First-principles data

compound & space group & case & functional & remark & result \\
\hline
MgCo2V2O8 & C2/m & temperature: 300 & Boltzmann equation in the hybrid HSE06 & without scattering by spins & κ_l,avg (HSE06, T = 300 K) 5.7 W/(m K); lowest principal lattice thermal conductivity (LTC) at 300 K from an HSE06 phonon BTE calculation 5.00 W/(m K); anisotropy factor κ_lat(max)/κ_lat(min) at T = 300 K from the BTE with the HSE06 hybrid functional 1.28 \\
Cd2SeS & I-42d & temperature: 300 & Boltzmann equation in the hybrid HSE06 & - & κ_l,avg (HSE06, T = 300 K) 10.6 W/(m K); lowest principal lattice thermal conductivity (LTC) at 300 K from an HSE06 phonon BTE calculation 10.54 W/(m K); anisotropy factor κ_lat(max)/κ_lat(min) at T = 300 K from the BTE with the HSE06 hybrid functional 1.02; avg. phonon linewidth/frequency (300 K, BTE, HSE06) 2.13 %; proportion of lattice thermal conductivity due to interband phonon tunnelling at 300 K (Boltzmann transport, HSE06) 1.52 % \\